{"compound": "orthorhombic La4Pt4SbAs3", "space_group": "No. 44", "method": "MACE-MPA-0 (machine-learned potential)", "unit cell volume [Å³]": 569.5, "number of formula units Z": 2}
{"compound": "CaF2-type PtGa2", "method": "MACE-MPA-0 (machine-learned potential)", "unit cell volume (12 atoms) [Å³]": 216.9}